First-principles data

Formula & Symmetry & Functional & Average nearest-neighbor distance at the 12-coordinate Co site [Å] \\
\hline
Co₂CuAl₅ & #6 & r2SCAN & 2.623 \\